Computed values

AgAsRb2 in Cmcm, orthorhombic
functional: r²SCAN+rVV10
unit-cell volume (16 atoms): 514.6 Å³
volume per atom: 32.16 Å³

CsBa2I5 in Immm
functional: r²SCAN+rVV10
unit-cell volume: 771.0 Å³
number of atoms in the cell: 16

Li11NiV3O10F5 in C2
functional: r²SCAN+U
unit-cell volume: 507.0 Å³
number of atoms in the cell: 60

AlNi8 in I4/mmm, tetragonal
functional: PBEsol
unit-cell volume: 190.6 Å³
number of formula units Z: 2

Al5Ti in P-3m1, trigonal
functional: r²SCAN
unit-cell volume: 194.0 Å³
number of formula units Z: 2
volume per atom: 16.17 Å³

α-manganese dioxide
functional: PBEsol
remark: not the ground state
unit-cell volume: 266.9 Å³
number of atoms in the cell: 24

Ag2GeHgS2Se2 in Fmm2, orthorhombic
functional: r²SCAN
unit-cell volume (32 atoms): 794.6 Å³

As5LaW2 in P-1, triclinic
functional: r²SCAN+rVV10
unit-cell volume (Z = 4): 649.6 Å³
volume per atom: 20.30 Å³